First-principles data

## Sc₈Fe₂Ag [Imm2, no. 44]
r2SCAN results
unscreened plasma frequency: 1.44 eV
rms Fermi velocity ⟨v_F²⟩^(1/2): 1.47 ×10⁵ m/s
interconnect figure of merit ρλ: 37.3 ×10⁻¹⁶ Ω m²
minimum plasma frequency: 0.89 eV
largest principal plasma frequency: 2.02 eV
resistivity–mean free path product along the best axis: 19.3 ×10⁻¹⁶ Ω m²

## PtZn₃ [Pmmn, no. 59], cobalt on the platinum site (Co_Pt), 1 in every 8 substituted
PBEsol results
density of states within about 0.4 eV of the Fermi energy: 0.312 states/eV per atom

## Pd(001) in contact with SrF₂(110)
r²SCAN+rVV10 results
remark: this method failed a lab check: a work of adhesion's change between two substrates
work of interfacial separation per unit area: 0.65 J m-2
work of adhesion Wad (at most 2γ_metal): 0.65 J m-2
contact angle θ: 134 degrees

## potassium hexafluorotitanate [P6₃mc, no. 186]
r2SCAN results
rigidity modulus: 14.4 GPa
E: 36.7 GPa
Poisson ratio: 0.28
density: 2.98 g/cm³
bulk modulus of elasticity: 27.4 GPa
universal elastic anisotropy index: 0.03
lab value: K2TiF6 (trigonal, P-3m1): density = 3.012 g/cm³ (288 K)

## Ag₂AuAsTe₄ [P2/m, no. 10]
r²SCAN+rVV10 results
stiffness coefficient c44: 28.3 GPa
stiffness coefficient c55: 28.9 GPa
stiffness coefficient c66: 26.2 GPa
stiffness coefficient c15: -2.0 GPa
stiffness coefficient c25: 16.8 GPa
stiffness coefficient c35: 5.8 GPa

## Ni₆Cu₅Ga [Immm, no. 71]
r2SCAN results
partial DOS of Ni 3d states at EF per eV and Ni atom: 0.85
partial DOS of Cu 3d states at EF per eV and Cu atom: 0.20
partial DOS of Ga 4s states at EF per eV and Ga atom: 0.089
partial DOS of Ga 4p states at EF per eV and Ga atom: 0.20

## Sc₂NiGa₈ [P4/mmm, no. 123]
r2SCAN results
Ni–Ga nearest-neighbor distance: 2.44 Å
smallest gallium–gallium separation d_min: 2.62 Å
Sc–Ga nearest-neighbor distance: 2.86 Å

## orthorhombic magnesium silicon nitride
derived from diffusion Monte Carlo on cohesion (with LDA's fixed nodes) and from the RPA on formation and cohesion (on r²SCAN's orbitals) results
cohesive-energy deficit in the random-phase approximation (RPA): 0.19 eV/atom

## Cs₂NaTlCl₄ [P2/m, no. 10]
r²SCAN+rVV10 results
hole effective mass mh* at 4° from [100]: 1.3 m0
b-axis hole effective mass: 2.0 m0
hole effective mass mh* at 4° from the (001) normal: 2.4 m0

## V₂NiRu₇Si₆ [Fmm2, no. 42], (001) plane strained biaxially by -2.25%
r2SCAN results
a: 8.035 Å
lattice parameter b: 8.044 Å
unit cell dimension c: 12.09 Å
density: 8.814 g/cm³
nearest-neighbor distance averaged over all atoms: 2.414 Å
shortest V nearest-neighbour distance: 2.469 Å

## Ca₅MnO₆ [C2/m, no. 12]
HSE06 results
theoretical smallest valence-to-conduction band separation at the same k-point: 4.48 eV

## cesium hydrosulfide [I4/m, no. 87], holes
HSE06 + spin-orbit coupling results
highest power factor normalised by the relaxation time at 300 K: 15 ×10¹⁰ W/(m K² s)
highest power factor normalised by the relaxation time at 600 K: 36 ×10¹⁰ W/(m K² s)
highest power factor normalised by the relaxation time at 900 K: 44 ×10¹⁰ W/(m K² s)